Calculated properties

Calculations on MgTi (R3̄m) with DFT (PBEsol) yield a cell volume V (hexagonal axes, Z = 3) of 111.3 Å³. With DFT (PBEsol), we obtain for Mo₄Cr₃WMn₄Ga₄ (P4̄3m) a cell volume V (16 atoms) of 209.5 Å³. Calculations on Ru2VO5 (Pm) with r²SCAN+U yield a cell volume V of 839.2 Å³ and a number of atoms in the cell of 80. With SevenNet-l3i5+D3(BJ) (machine-learned potential), we obtain for CdBr₂ (P3̄m1) a cell volume V (9 atoms) of 261.6 Å³. With hybrid DFT (HSE06), we obtain for LaC₂ (C2/c) a cell volume V of 205.2 Å³, a number of formula units Z of 4 and a volume per atom of 17.10 Å³. Calculations on Hf₂V₂GeSi (P4mm) with DFT (PBEsol) yield a cell volume V of 94.81 Å³ and a number of formula units Z of 1. Calculations on tetragonal perovskite PbTiO₃ with DFT (PBE) yield a cell volume V of 70.27 Å³ and a number of formula units Z of 1. With Stillinger-Weber (force field), we obtain for Cd₄Hg₂S₃Te₂Se (Cm) a cell volume V (Z = 2) of 675.9 Å³. Calculations on NbAs (I41md) with vdW-DF3-opt2 yield a cell volume V (Z = 4) of 139.3 Å³. Calculations on RhPd₈Pb (P4/m) with DFT (PBE) yield a cell volume V (10 atoms) of 159.3 Å³. With DFT (r2SCAN), we obtain for TiCo₂Ni (Cmmm) (remark: doubtful) a cell volume V of 92.50 Å³, a number of atoms in the cell of 8 and a volume per atom of 11.56 Å³. With r²SCAN+U, we obtain for Ba3NiRuSbO9 (P-3m1) a cell volume V (30 atoms) of 417.6 Å³. Calculations on BaI₂ (P3̄m1) with PBEsol+D3(BJ) yield a cell volume V of 140.5 Å³ and a number of formula units Z of 1. With SCAN+rVV10, we obtain for SnO₂ (Pnma) a cell volume V of 138.2 Å³, a number of formula units Z of 4 and a volume per atom of 11.52 Å³. With MACE-MPA-0+D3(BJ) (machine-learned potential), we obtain for ordered W₀.₇₅Mo₀.₂₅S₁.₇₅Se₀.₂₅ (P3m1) a cell volume V (12 atoms) of 218.5 Å³ and a volume per atom of 18.21 Å³. Calculations on CdZnGa₄O₈ (F4̄3m) with DFT (PBEsol) yield a cell volume V of 612.7 Å³ and a number of formula units Z of 4. Calculations on MgCdZnTe₃ (P6₃mc) with PET-OMAD-S (machine-learned potential) yield a cell volume V (12 atoms) of 381.9 Å³. Calculations on AgAl3 (P21/m) with DFT (LDA) yield a cell volume V (8 atoms) of 126.9 Å³ and a volume per atom of 15.87 Å³. Calculations on Sr₅TeSe₄ (I4/mmm) with DFT (r2SCAN) yield a cell volume V of 647.2 Å³, a number of formula units Z of 2 and a volume per atom of 32.36 Å³. With PET-OMAD-S (machine-learned potential), we obtain for Ti₂W₂CN (Imm2) a cell volume V (12 atoms) of 146.1 Å³ and a volume per atom of 12.18 Å³. With SevenNet-l3i5 (machine-learned potential), we obtain for Ir3Rh5 (P4/mmm) a cell volume V (8 atoms) of 115.3 Å³. Calculations on Tm₂CoB₄ (Ibam) with DFT (PBE) yield a cell volume V of 401.2 Å³ and a number of atoms in the cell of 28. Calculations on ZrS₂ (P6₃/mmc) with rev-vdW-DF2 yield a cell volume V (Z = 2) of 133.5 Å³ and a volume per atom of 22.25 Å³. Calculations on Tm₄Rh₇Ge₆ (Im3̄m) with DFT (r2SCAN) yield a cell volume V of 567.1 Å³ and a number of atoms in the cell of 34.